cubic beryllium selenide (110) covered by β-W(110) was studied in r2SCAN+rVV10 (remark: this method failed a lab check: work of separation), where its work of separation per unit area equals 2.24 J/m^2. Within r2SCAN+rVV10, rhombohedral cadmium cyanamide (01-12) covered by tetragonal zirconia(100) is found to have a work of separation per unit area of 1.67 J/m^2, a shortest interatomic distance across the interface of 2.30 angstrom and a potential step due to the interface dipole of 0.0599 eV. P63/mmc Zr(10-11) on P42/mnm TiO2(110) was studied in r2SCAN+rVV10 (remark: this method failed a lab check: work of separation), where its work of separation per unit area equals 3.57 J/m^2. Within r2SCAN+rVV10, L12 HfIr3(100) covered by cubic iridium(100), coincidence cell 2 is found to have a work of separation per unit area of 7.34 J/m^2, a shortest interatomic distance across the interface of 2.78 angstrom and a ΔΦ (Ir relative to HfIr3) of 0.807 eV. a film of titanium nitride (001) on N-terminated tantalum nitride (10−12) (tungsten carbide type) was studied in r2SCAN+rVV10, where its interface separation energy equals 1.51 J/m^2, its work of adhesion (limited to the metal's work of cohesion) equals 1.51 J/m^2, its Young contact angle θ_Y equals 98.7 ° and its separation between the metal and substrate slabs equals 1.94 angstrom. a film of potassium(110) on Nb-terminated aluminium diboride-type niobium diboride (0001) was studied in r2SCAN+rVV10, where its interface separation energy equals 1.09 J/m^2, its work of adhesion (limited to the metal's work of cohesion) equals 0.26 J/m^2, its Young contact angle θ_Y equals 0 ° and its separation between the metal and substrate slabs equals 3.22 angstrom. Within r2SCAN+rVV10, tetragonal calcium molybdate (001) covered by antifluorite sodium oxide (110), coincidence cell 3 is found to have a work of separation per unit area of 0.829 J/m^2, a shortest interatomic distance across the interface of 2.16 angstrom and a potential step due to the interface dipole of -1.54 eV. Within r2SCAN+rVV10, tetragonal InGaAs2(100) [zincblende (110)] covered by tetragonal pentatungsten trisilicide (110) (remark: this method failed a lab check: work of separation) is found to have a work of separation per unit area of 2.30 J/m^2.